[lab-measured] VB2 (C32, P6/mmm, Z = 1): unit-cell volume = 23.85 Å³
[lab-measured] TbO2 (fluorite type, Fm-3m, 12 atoms per cell): unit-cell volume = 142.2 Å³
[lab-measured] Ba2GdNbO6 (tetragonal, I4/m, 20 atoms per cell): unit-cell volume = 305.8 Å³
[lab-measured] Nd3Ga5O12 (garnet, Ia-3d, 160 atoms per cell): unit-cell volume = 1956 Å³